First-principles data

| Compound | Symmetry | Method | Result |
|---|---|---|---|
| scandium indium nitride (Sc<sub>3</sub>InN<sub>4</sub>) | #65 | PET-MAD-S 1.6 (machine-learned potential) | conventional cell volume 186.5 Å³; number of formula units Z 2; volume per atom 11.65 Å³ |
| CuAt | F-43m | PET-MAD-S 1.6 (machine-learned potential) | conventional cell volume (Z = 4) 238.5 Å³ |
| sodium molybdenum oxide (NaMo<sub>3</sub>O<sub>9</sub>) | #191 | DFT (PBE) | conventional cell volume 182.7 Å³; number of formula units Z 1 |
| YTaN2 | P63/mmc | AM05 | conventional cell volume 94.52 Å³; number of atoms in the cell 8 |